First-principles data

## chalcopyrite CdSnAs2 [I-42d]
r²SCAN results
shear modulus μ: 26 GPa
E-modulus: 67 GPa
observed: Young's modulus = 75.3 GPa

## Sc4NiPt2Zn [R-3m]
r²SCAN results
shear modulus μ: 38.1 GPa
E-modulus: 104 GPa
Poisson's ratio ν: 0.36
ρ: 8.31 g/cm³
hydrostatic bulk modulus: 125 GPa
universal anisotropy index A^U: 0.89

## winstanleyite (titanium tellurite)
HSE06 results
electronic dielectric constant: 4.53
lowest Γ-point optical vibrational wavenumber: 9 cm⁻¹
highest Γ-point phonon frequency including LO–TO splitting: 893 cm⁻¹

## CaPdAl [Imma]
r²SCAN results
bare conduction-electron plasma energy Ep: 5.12 eV
smallest principal value of unscreened ħω_p: 4.06 eV
lowest bulk plasmon energy: 12.34 eV
plasmonic quality factor −ε1/ε2 at 633 nm: 0.75
fraction of incident sunlight absorbed by an opaque specimen: 32 %
daylight transmittance of a 10 nm film: 38 %

## Sc4RuIr3 [I4/mmm]
r²SCAN results
C_abs/V of a small sphere in water (400–700 nm): 20 μm²/μm³
C_abs/V of a small sphere in water (700–1350 nm): 4.3 μm²/μm³

## V2CoRh [P4/mmm]
r2SCAN+SOC results
mL(Co) with spins along the c direction: 0.043 Bohr magnetons
mL(Rh) with spins along the c direction: 0.011 Bohr magnetons
orbital moment per Co atom (M ∥ a): 0.045 Bohr magnetons
orbital moment per Rh atom (M ∥ a): 0.006 Bohr magnetons

## Ca3Pd15Ag2 [Cmmm]
r²SCAN results
enthalpy of formation: -0.31 eV atom⁻¹

## Sr5Ge3 [I4/mcm], hole transport
r2SCAN+SOC results
remark: The undoped crystal's own electrons and holes change the coefficient by 10 μV/K or more up to 10²¹ per cm³ at 300 K, up to 10²¹ at 600 K and up to 10²¹ at 900 K, and the second set's often at heavier doping and lower temperature too. Those values, of which some even have their sign reversed, hang on the overlap, and on giving electrons and holes the same relaxation time. r2SCAN can close a real gap. HSE06 gives these bands no gap
Seebeck coefficient S at T = 300 K and doping concentration 1e+18 cm⁻³: 17 μV K⁻¹
Seebeck coefficient S at T = 300 K and doping concentration 1e+19 cm⁻³: 17 μV K⁻¹
Seebeck coefficient S at T = 300 K and doping concentration 1e+20 cm⁻³: 19 μV K⁻¹
Seebeck coefficient S at T = 300 K and doping concentration 1e+21 cm⁻³: 13 μV K⁻¹

## LiSr2Ge3 [Pnnm]
r²SCAN results
shear modulus μ: 30 GPa
E-modulus: 74 GPa

## Sr3Fe2MoO9 [P-3m1]
r2SCAN+U results
enthalpy of formation: -2.52 eV atom⁻¹

## chalcopyrite copper aluminium diselenide [I-42d], Se-on-Al antisite, growth conditions giving the lowest defect formation energy
r2SCAN with HSE06 band edges results
formation energy with the Fermi level at midgap: 1.54 eV

## Cu3Nb2O8 [P-1], (0 0 1) surface, 11.5 Å thick layer
r2SCAN+D3(BJ) results
remark: not the ground state
conduction band minimum below the vacuum level: 6.72 eV

## K2LiTaO4 [I-4]
r2SCAN+SOC results
r2SCAN band gap with spin-orbit coupling: 4.98 eV

## B3 aluminum arsenide, substitutional Ti on the Al site
r2SCAN with HSE06 band edges results
number of unpaired electrons (q = +1): 0.00
number of unpaired electrons (q = 0): 1
number of unpaired electrons (q = -1): 2

## Ga2Al2TeS3Se2 [P1]
GW (G0W0 from r2SCAN) results
theoretical direct band gap: 3.327 eV

## Ra3MnTa2O9 [P-3m1]
r2SCAN+SOC results
magnetocrystalline anisotropy coefficient: 0.0021 MJ/m³
E_MAE: 0.0029 meV per magnetic atom

## PtPbSe [Pca21]
r²SCAN results
enthalpy of formation: -0.45 eV atom⁻¹

## HfTiZr4Si4 [P4/m]
PBEsol results
remark: without LO-TO splitting
highest optical phonon frequency at Γ: 421 cm⁻¹

## MgCd2Br6 [C2/m]
r2SCAN+rVV10 results
E above hull: 5 meV/atom
atomization energy per atom: 2.75 eV atom⁻¹
ρ: 4.78 g/cm³

## AgIr(SO4)2 [C2/m], substitutional C on the O site, Wyckoff 8j, x = 0.02, y = 0.26, z = 0.29
r2SCAN with HSE06 band edges results
ZPL position for hole capture by a center of charge -1: 2.26 eV
Franck-Condon shift dFC for capture of a hole by a center of charge -1: 0.66 eV
mean phonon energy ħω for hole capture at q = -1: 84 meV
classical activation energy for non-radiative capture of a hole by the defect with charge -1: 0.97 eV
emission peak energy for radiative hole capture in charge state -1: 1.60 eV
full width at half maximum of the emission band at 300 K for hole capture at charge -1: 0.58 eV

## Sr5N2Se2 [C2/m]
r2SCAN+rVV10 results
enthalpy of formation: -1.40 eV atom⁻¹

## rock salt silver(I) fluoride [Fm-3m]
r²SCAN results
average Bader volume per Ag atom: 18.0 Å³
average Bader volume per F atom: 11.8 Å³

## Zr3RuGa3 [C2/m], 99Ru Mössbauer spectrum
r²SCAN results
ruthenium isomer shift referenced to metallic ruthenium: -0.21 mm/s
signed quadrupole coupling constant (QCC) of Ru: -0.30 mm/s
principal component of the electric field gradient at the ruthenium site: -3.82 ×10²¹ V/m²
asymmetry parameter of the electric field gradient at Ru: 0.57

## Ni6InBi [P4/mmm]
r²SCAN results
CIE 1976 lightness: 83
CIELAB a*: 1
b* value: 11
CIELAB chroma: 11